{"compound": "SnZr₂₀Sb₁₂N₃", "space_group": "P3̄1m, trigonal", "method": "DFT (r2SCAN)", "unit cell volume (Z = 1) [Å³]": 745.6}
{"compound": "V₆AlSb (vanadium aluminum antimonide)", "space_group": "Amm2, orthorhombic", "method": "DFT (r2SCAN)", "unit cell volume (16 atoms) [Å³]": 231.0}
{"compound": "KOCN (potassium cyanate)", "space_group": "Ima2, orthorhombic", "method": "DFT (r2SCAN)", "unit cell volume [Å³]": 254.9, "number of atoms in the cell": 16, "volume per atom [Å³]": 15.93}
{"compound": "4H-silicon carbide", "space_group": "P6₃mc, hexagonal", "method": "DFT (r2SCAN)", "unit cell volume (8 atoms) [Å³]": 82.59}
{"compound": "Ga₂SrAs₂O₇", "space_group": "R32, rhombohedral", "method": "DFT (r2SCAN)", "unit cell volume (hexagonal axes, 36 atoms) [Å³]": 582.8, "volume per atom [Å³]": 16.19}
{"compound": "YbNi4Cd", "space_group": "F-43m", "method": "DFT (r2SCAN)", "unit cell volume (24 atoms) [Å³]": 335.5, "volume per atom [Å³]": 13.98}
{"compound": "SnHfO₃ (tin hafnium oxide)", "space_group": "Pm3̄m, cubic", "method": "DFT (PBE)", "unit cell volume (Z = 1) [Å³]": 71.72}
{"compound": "AuK₂BrCl₃", "space_group": "Amm2, orthorhombic", "method": "DFT (PBEsol)", "unit cell volume (Z = 2) [Å³]": 417.9}
{"compound": "intermetallic In₃Sn", "space_group": "I4/mmm, tetragonal", "method": "hybrid DFT (HSE06)", "remark": "doubtful: it relaxed to a cell whose proportions differ from the given one's by over 8%", "unit cell volume [Å³]": 215.8, "number of formula units Z": 2}
{"compound": "LiPdP (lithium palladium phosphide)", "space_group": "F4̄3m, cubic", "method": "MACE-MPA-0 (machine-learned potential)", "unit cell volume (Z = 4) [Å³]": 185.4}
{"compound": "Sr₃U₂N₆ (strontium uranium nitride)", "space_group": "C2/m, monoclinic", "method": "DFT (r2SCAN)", "unit cell volume [Å³]": 381.3, "number of atoms in the cell": 22}
{"compound": "AgHg2GaTe4", "space_group": "I-42m", "method": "PBEsol+D3", "unit cell volume [Å³]": 496.3, "number of atoms in the cell": 16, "volume per atom [Å³]": 31.02}
{"compound": "Ca3Cu4", "space_group": "Cmcm", "method": "DFT (r2SCAN)", "unit cell volume [Å³]": 585.5, "number of formula units Z": 4}
{"compound": "intermetallic LaAu₅Zn", "space_group": "I4̄m2, tetragonal", "method": "mBEEF", "unit cell volume [Å³]": 266.2, "number of formula units Z": 2}
{"compound": "tetragonal Mo5Si3", "space_group": "I4/mcm", "method": "DFT (LDA)", "unit cell volume (32 atoms) [Å³]": 441.9}
{"compound": "ThRu3B2", "space_group": "P6/mmm", "method": "DFT (PBEsol)", "unit cell volume [Å³]": 79.45, "number of atoms in the cell": 6}